r²SCAN predicts that ZnIrYLa [F$\bar{4}$3m] has a volume of the unit cell of 363.0 Å³ and a number of atoms in the cell of 16.
HSE06 gives lithium scandium oxide [I4$_1$/amd] a volume of the unit cell (16 atoms) of 162.2 Å³.
r2SCAN+rVV10 gives C$_6$H$_7$N$_3$O$_2$ [P2$_1$/c] a volume of the unit cell of 637.2 Å³, a number of atoms in the cell of 72 and a volume per atom of 8.850 Å³.
r²SCAN predicts that Ti2ThH6 [Imm2, No. 44] has a volume of the unit cell of 326.2 Å³ and a number of formula units Z of 4.
MS2 predicts that hexagonal perovskite Ta$_4$Ba$_5$O$_{15}$ has a volume of the unit cell (24 atoms) of 342.5 Å³.
MACE-MPA-0 (machine-learned potential) gives lanthanum lutetium oxide [R$\bar{3}$c] a volume of the unit cell (hexagonal axes) of 442.6 Å³, a number of atoms in the cell of 30 and a volume per atom of 14.75 Å³.
r2SCAN+rVV10 predicts that Bi$_{12}$TeO$_{20}$ [I23] has a volume of the unit cell (66 atoms) of 1070 Å³.
r2SCAN+rVV10 gives Zn3Ga2Si3N8 [P-4] a volume of the unit cell (16 atoms) of 166.9 Å³ and a volume per atom of 10.43 Å³.
PET-OMat-S (machine-learned potential) gives dititanium carbide [P4$_2$/mnm] a volume of the unit cell (6 atoms) of 79.30 Å³.
MS-B86bl gives BaSi [Cmcm] a volume of the unit cell (Z = 4) of 255.5 Å³ and a volume per atom of 31.94 Å³.
LDA gives rock-salt TiC [Fm-3m] a volume of the unit cell of 77.14 Å³ and a number of atoms in the cell of 8.
PBEsol predicts that TiZr$_2$C$_2$ [P4/mbm] has a volume of the unit cell of 126.4 Å³ and a number of atoms in the cell of 10.
PET-OMAD-S (machine-learned potential) gives Ni8GeSi7 [Cm] a volume of the unit cell of 383.6 Å³ and a number of formula units Z of 2.
r2SCAN+rVV10 predicts that Ga2Si4O11 [P1] has a volume of the unit cell of 222.7 Å³, a number of formula units Z of 1 and a volume per atom of 13.10 Å³.
revTPSS gives gahnite (zinc aluminate) a volume of the unit cell of 535.9 Å³ and a number of formula units Z of 8.
r2SCAN+rVV10 gives Bi$_3$Ca$_6$O$_2$ [I4/mmm] a volume of the unit cell (22 atoms) of 566.3 Å³.
PET-OMAD-S (machine-learned potential) gives wurtzite magnesium monoxide [P6$_3$mc] a volume of the unit cell of 47.59 Å³ and a number of atoms in the cell of 4.
r2SCAN+rVV10 predicts that AuAg$_2$AsTe$_4$ [P2/m] has a volume of the unit cell of 201.7 Å³, a number of formula units Z of 1 and a volume per atom of 25.21 Å³.
r²SCAN predicts that BiGa$_{16}$Y$_7$ [P6/mmm] has a volume of the unit cell (Z = 1) of 506.2 Å³ and a volume per atom of 21.09 Å³.
PET-OMat-S (machine-learned potential) gives NiSbO$_2$ [C222$_1$] a volume of the unit cell of 224.9 Å³, a number of atoms in the cell of 16 and a volume per atom of 14.06 Å³.
rev-vdW-DF2 predicts that Al$_2$B$_4$N$_3$P$_3$ [Amm2] has a volume of the unit cell (24 atoms) of 333.6 Å³.
optB88-vdW predicts that NbSi [Cmmm] has a volume of the unit cell (Z = 2) of 64.72 Å³.
PBEsol predicts that SnMgCuAgTe$_4$ [I$\bar{4}$] has a volume of the unit cell of 494.9 Å³ and a number of atoms in the cell of 16.
r²SCAN gives CaSr$_3$B$_8$O$_{16}$ [P2] a volume of the unit cell (28 atoms) of 334.6 Å³.